First-principles data

* La2H4S (R-3m): DFT-r2SCAN electron effective mass 1.10 m_0
* BiSb3S3Te3 (Imm2, #44), P = 6 GPa: DFT-r2SCAN cell parameter a 3.687 Å, b-axis lattice constant 5.681 Å, c 24.22 Å, crystal density 6.895 g/cm^3, average nearest-neighbor distance 2.782 Å, d_min(Te–first shell) 2.840 Å
* FeGaRuO6 (P-31c, #163): r2SCAN+U (remark: metallic, and in good metals electrons carry most of the heat) Pugh's ratio B/G 2.13, longitudinal sound velocity 7.32 km/s, shear wave velocity 3.93 km/s, Debye velocity 4.39 km/s, Debye temperature 602 K, glass limit of κ_lat 1.8 W/(m·K)
* Ti3Ir (Fm-3m): MACE-MPA-0 (machine-learned potential) wavenumber of the lowest-lying optical phonon at the Brillouin zone centre (negative if imaginary) 137.2 cm⁻¹